DFT results

BaSr2ZnSi2O8 (space group P-3m1) was studied in HSE06, where its unit-cell volume (14 atoms) equals 185.2 Å³ and its volume per atom equals 13.23 Å³.

Within PBEsol, Cu2ZnSnSe4 (space group C2) is found to have a conventional cell volume of 363.6 Å³ and a number of formula units Z of 2.

Ca2SCl2 (space group P-3m1) was studied in rev-vdW-DF2, where its volume of the unit cell (5 atoms) equals 127.1 Å³ and its volume per atom equals 25.41 Å³.

Within r2SCAN, ZnAl2S4 (space group Fd-3m) is found to have a unit-cell volume of 1005 Å³, a number of atoms in the cell of 56 and a volume per atom of 17.95 Å³.

Ta2MoH2 (space group C2/m) was studied in r2SCAN, where its unit cell volume equals 113.2 Å³ and its number of formula units Z equals 2.

TaSi4C5 (space group Imm2) was studied in PET-MAD-S 1.6 (machine-learned potential), where its conventional cell volume equals 221.3 Å³ and its number of formula units Z equals 2.

Within r2SCAN, Li3Cu (space group R-3m) is found to have a volume of the unit cell (hexagonal axes, 12 atoms) of 182.9 Å³.

Within r2SCAN+rVV10, Mn2Zn3Sb4 (space group Pm) is found to have a volume of the unit cell of 1625 Å³ and a number of atoms in the cell of 72.

Na6PBi (space group P-6m2) was studied in r2SCAN, where its unit cell volume equals 214.1 Å³ and its number of atoms in the cell equals 8.

TaNbTiN3 (space group P-62c) was studied in PBEsol, where its cell volume (Z = 2) equals 130.2 Å³ and its volume per atom equals 10.85 Å³.

Lu5Ge3 (space group P6_3/mcm) was studied in r2SCAN, where its unit cell volume equals 364.2 Å³ and its number of atoms in the cell equals 16.

Within HSE06, LiPa3O8 (space group Pm-3m) is found to have a cell volume V of 148.3 Å³ and a number of formula units Z of 1.

Within r2SCAN, KNa2B3O6 (space group C2/c) is found to have a volume of the unit cell of 573.1 Å³ and a number of formula units Z of 4.

Within PBEsol, Ta3TiC4 (space group R-3m) is found to have a unit cell volume (hexagonal axes) of 256.8 Å³ and a number of formula units Z of 3.

Within PET-OMat-S (machine-learned potential), Pb2CGe (space group P3m1) is found to have a unit cell volume (Z = 2) of 186.6 Å³ and a volume per atom of 23.32 Å³.

Ni3CuAl2 (space group P3m1) was studied in EAM (force field) (remark: doubtful: it relaxed to a cell whose proportions differ from the given one's by over 8%), where its conventional cell volume (Z = 1) equals 76.67 Å³.